Q: What does MACE-MPA-0 (machine-learned potential) give for wurtzite gallium(III) antimonide in P6$_{3}$mc, #186?
A: The unit cell volume is 118.9 Å³, the number of atoms in the cell is 4 and the volume per atom is 29.72 Å³.

Q: What does r²SCAN give for Sc3WN5 in R-3m?
A: The volume of the unit cell (hexagonal axes) is 2598 Å³ and the number of atoms in the cell is 216.

Q: What does r²SCAN+rVV10 give for tetragonal TlLaF$_{4}$ in I4$_{1}$/amd, #141?
A: The cell volume is 430.8 Å³, the number of formula units Z is 4 and the volume per atom is 17.95 Å³.

Q: What does GGA-PBEsol give for rhombohedral V$_{6}$CSb$_{2}$Te$_{2}$ in R$\bar{3}$m, #166?
A: The unit-cell volume (hexagonal axes) is 545.2 Å³ and the number of atoms in the cell is 33.

Task: estimate the SevenNet-0 (machine-learned potential) result for monoclinic PbCd$_{2}$ZnSe$_{4}$ in Pm, #6.
Answer: unit cell volume 242.0 Å³, number of formula units Z 1 and volume per atom 30.25 Å³

Task: estimate the r²SCAN result for hexagonal Pt$_{2}$Ga in P6$_{3}$/mmc, #194.
Answer: volume of the conventional unit cell (6 atoms) 90.05 Å³

Q: What does GGA-PBEsol give for hexagonal NbMnSi in P$\bar{6}$2m, #189?
A: The cell volume V (9 atoms) is 121.0 Å³ and the volume per atom is 13.44 Å³.

Q: What does r²SCAN give for hexagonal YbCuBi in P6$_{3}$/mmc, #194?
A: The unit cell volume is 142.7 Å³ and the number of atoms in the cell is 6.